First-principles data

formula  symmetry  method  result
CdTiGeO5  C2/c  r2SCAN  mean Cd Bader volume 14.7 Å³; mean Ti Bader volume 6.8 Å³; mean Ge Bader volume 7.7 Å³; mean O Bader volume 13.3 Å³
Fe₄Ga  I4/m  r2SCAN  total magnetic moment per atom 2.1 μB/atom